SnS [P6_3/mmc, hexagonal] / RPBE / unit cell volume (Z = 2): 106.3 Å³
Mg2InCuAl3Ge2 [Amm2, orthorhombic] / PBEsol+D3(BJ) / unit cell volume (18 atoms): 308.1 Å³
MoPd4 [R-3m] / TM / unit cell volume (hexagonal axes): 222.1 Å³ / number of formula units Z: 3
ZrICl [P2_1/m, monoclinic] / r2SCAN+rVV10 / unit cell volume (Z = 2): 162.6 Å³
Zn3In2S6 [P3m1, trigonal] / rVV10 / unit cell volume: 246.1 Å³ / number of formula units Z: 1
ZrPt4Hg4 [I4/mmm, tetragonal] / DFT (r2SCAN) / unit cell volume: 330.3 Å³ / number of atoms in the cell: 18
Mn3Cu4Si [C2, monoclinic] / DFT (r2SCAN) / unit cell volume: 201.6 Å³ / number of formula units Z: 2 / volume per atom: 12.60 Å³
BaPdO2 [Cmcm, orthorhombic] / DFT (r2SCAN) / unit cell volume: 304.0 Å³ / number of formula units Z: 4
As [P3m1] / r2SCAN+rVV10 / unit cell volume: 427.5 Å³ / number of atoms in the cell: 17
Sc6AsN5 [P31m] / DFT (r2SCAN) / unit cell volume (Z = 1): 189.8 Å³
TiMo [Cmmm, orthorhombic] / AM05 / unit cell volume (4 atoms): 62.03 Å³
InI [Cmcm, orthorhombic] / DFT (PBEsol) / unit cell volume: 277.2 Å³ / number of formula units Z: 4